Q: What does DFT (PBEsol) give for TiFe2Ag2Se6 (P-31m, #162) (remark: another spin order may be lower)?
A: The total spin moment is 1.42 μB per formula unit.

Task: estimate the r2SCAN+U result for colquiriite-type CrSrLiF6 (remark: the magnetic order is undecided).
Answer: net magnetic moment 3.00 μB/formula unit

Task: estimate the r2SCANh result for Sn2Ag3Si3P6 (I-43m, #217).
Answer: net magnetic moment 0.00 μB per formula unit

Task: estimate the r2SCAN meta-GGA result for Bi6CdO4(PO4)4 (P-1).
Answer: total magnetic moment 0.00 μB per formula unit

Q: What does r2SCAN+rVV10 give for Ga13Co3Rb2 (Pmma, #51)?
A: The magnetic moment per formula unit is 0.00 μB.

Task: estimate the r2SCAN meta-GGA result for TaSc4C4Br (R-3m, #166).
Answer: total spin moment per formula unit 0.00 μB

Task: estimate the r2SCAN meta-GGA result for Ni2Ir5Fe2 (C2/m, #12) (remark: not the ground state).
Answer: magnetic moment 8.64 μB/formula unit

Task: estimate the r2SCAN meta-GGA result for SnPtMn2 (F-43m, #216) (remark: not the ground state).
Answer: M_tot per f.u. 8.48 Bohr magnetons

Task: estimate the DFT-LDA result for YMn2Pb2 (I4/mmm) (remark: not the ground state).
Answer: total spin moment 4.37 μB/formula unit

Task: estimate the r2SCAN meta-GGA result for Ag3MgAlSiO6 (P-6c2).
Answer: total spin moment per formula unit 0.00 μB

Q: What does HSE06 hybrid DFT give for Cs2Hf3O6(O2) (C2/m)?
A: The magnetic moment is 0.00 μB per formula unit.

Q: What does r2SCAN meta-GGA give for Mg8CaB12O3 (P3m1, #156)?
A: The net magnetic moment is 0.00 μB/formula unit.

Q: What does r2SCAN+rVV10 give for rammelsbergite (NiAs2)?
A: The total spin moment is 0.00 μB per formula unit.

Q: What does HSE06 hybrid DFT give for scrutinyite (PbO2)?
A: The magnetic moment is 0.00 μB/formula unit.

Q: What does r2SCANh give for In16Zn7HgO32 (P-43m, #215)?
A: The magnetic moment is 0.00 μB per formula unit.

Q: What does BEEF-vdW give for Al2AgCo2 (I4/mmm, #139) (remark: another spin order may be lower)?
A: The total spin moment is 2.29 μB per formula unit.